DFT results

SmZr2F11 (Ibam) by r²SCAN -> static dielectric constant ε_0 8.0
Cu2ZnO2 (P41212) by HSE -> calculated E_g (direct) 1.76 eV
YRhBi (P-62m) by r²SCAN -> formation energy per atom -0.83 eV per atom
ordered TiPtGe0.5Si0.5 (P-4m2), +4.5% shear strain between [001] and [110] by GW (G0W0 from PBEsol) -> calculated lowest direct bandgap 1.087 eV
CaF2 (Fm-3m), +1.5% uniaxial strain along [001] by PBEsol+D3(BJ) -> energy relative to the unstrained structure 1.314 meV/atom, stress along the uniaxial loading direction (positive for tension) 2.208 GPa
Mg3NF3 (Pm-3m), +1.2% biaxial strain in the (111) plane by GGA-PBE -> energy relative to the unstrained structure 2.438 meV/atom, mean in-plane stress (negative in compression) 2.821 GPa
ZrNCl, selenium substitutional on chlorine in a sheet, 1 in 8 by GGA-PBE (remark: doubtful: it includes the strain energy of another functional's geometry) -> substitution energy E_sub 2.76 eV
Ac4In3 (I-43d) by GGA-PBE -> crystal density 7.82 g/cm3, formation energy ΔE_cp relative to the most competing phases 61 meV/atom, cohesive energy 3.42 eV per atom, D(E_F) 1.11 per eV per atom